First-principles data

Within PBEsol, LaPdNiGe2 [P4/nmm] is found to have a volume of the conventional unit cell of 176.2 Å³ and a number of atoms in the cell of 10.

MoPt3Zn2 [P4/mmm] was studied in LDA, where its volume of the conventional unit cell equals 84.40 Å³ and its number of formula units Z equals 1.